PbH<sub>3</sub>Br (#36), external pressure of 5 GPa | DD-r2SCANH | calculated minimum direct band gap: 4.575 eV
C22H24O16Sm2 (P-1) | r2SCAN+rVV10 | effective mass m<sub>n</sub>* for electrons 2° away from the a axis: 4.2 m0 | electron effective mass at 4° from [111]: 36 m0